Computed values

At the r²SCAN level, KSbO3-type La₃Ir₃O₁₁ shows a magnetic moment per formula unit of 0.5 μB.